Simulation summary

| compound | space group | case | method | remark | result |
|---|---|---|---|---|---|
| BaCaSi | P4/nmm, No. 129 | gap: HSE06, wavelength: 365, period: 100, width: 30, height: 150 | Meep, on r²SCAN with the gap of HSE06 | - | extinction ratio of the wire grid at 365 nm 29.2 dB; pass-axis transmittance of the wire grid at 365 nm 65 % |
| GaNTiV | P-3m1, No. 164 | - | DFT (r2SCAN) | - | per-atom electron population of the occupied Ga(4p) states 2.3; barycentre of the filled part of the Ga 4p band referenced to the Fermi energy -3.36 eV; per-atom electron population of the occupied N(2p) states 4.1; barycentre of the filled part of the N 2p band referenced to the Fermi energy -6.15 eV |
| HfIn2Ga | I-4m2 | - | HISS | - | frequency of the lowest Γ-point optical mode (negative values denote imaginary frequencies) 60.23 cm⁻¹ |
| MoTaW | I4mm, No. 107 | - | hybrid DFT (HSE06) | - | electronic density of states near the Fermi level (within about 0.2 eV) 0.329 states/eV per atom; average Fermi velocity 8.623 10⁵ m/s |
| Ti4TaC4 | I4/m | neutral H interstitial, 36-atom cell, from the pure elements | DFT (PBEsol) | - | E_form -0.80 eV |
| AuIn2 | I4/mcm | - | DFT (PBEsol) | without LO-TO splitting | highest optical phonon frequency at Γ 153 cm⁻¹ |
| O9S2Ta2 | P2_1/c, No. 14 | - | DFT (r2SCAN) | - | electron band mass 5.30 m₀ |
| defect chalcopyrite Ga2S4Zn | I-4, No. 82 | S on the Zn site, in the growth limit that most favours this defect | r²SCAN with HSE06 band edges | further charges may be stable | formation energy (E_F = E_g/2) 1.93 eV |